First-principles data

irarsite (IrAsS) (space group P213); r2SCAN; volume of the unit cell (Z = 4): 196.2 Å³
Ni2CoMo (space group P4/mmm); PBEsol; volume of the unit cell (Z = 1): 45.66 Å³
Cr2Te3 (space group R-3); PBEsol; volume of the unit cell (hexagonal axes): 710.8 Å³; number of formula units Z: 6
Ti3NbSi2Ge2 (space group Pmmm); PBE; volume of the unit cell (8 atoms): 126.6 Å³
RuFe2Nb9 (space group C2/m); SevenNet-0 (machine-learned potential); volume of the unit cell (Z = 2): 404.6 Å³
NiSrO3 (space group Pnma); r²SCAN+U; volume of the unit cell: 240.8 Å³; number of formula units Z: 4; volume per atom: 12.04 Å³
AlTlCu2OSe3 (space group P1); r²SCAN+D3(BJ)-ATM; volume of the unit cell (8 atoms): 161.0 Å³
Ag2Ga2SSe3 (space group C2); PBEsol; volume of the unit cell: 372.8 Å³; number of formula units Z: 2; volume per atom: 23.30 Å³
C19H14N2 (space group P-1); r²SCAN+rVV10; volume of the unit cell: 665.0 Å³; number of atoms in the cell: 70; volume per atom: 9.500 Å³
Ir4Lu5Ge10 (space group P4/mbm); r2SCAN; volume of the unit cell (38 atoms): 702.6 Å³
InB4N4P (space group R3m); PBE; volume of the unit cell (hexagonal axes): 265.2 Å³; number of formula units Z: 3; volume per atom: 8.842 Å³
Al2Zn5S8 (space group I-4m2); r²SCAN+rVV10; volume of the unit cell (Z = 2): 594.0 Å³; volume per atom: 19.80 Å³
SnSi2N4 (space group P21/m); PET-OMAD-S (machine-learned potential); volume of the unit cell (Z = 2): 172.9 Å³
NiB (space group Pnma); SCAN; volume of the unit cell (8 atoms): 62.90 Å³; volume per atom: 7.862 Å³
GaCu2Ni3 (space group C2/m); HSE06 (remark: doubtful); volume of the unit cell: 136.2 Å³; number of atoms in the cell: 12
RbCuMnTe2 (space group I-4m2); SCAN+rVV10; volume of the unit cell: 282.7 Å³; number of formula units Z: 2; volume per atom: 28.27 Å³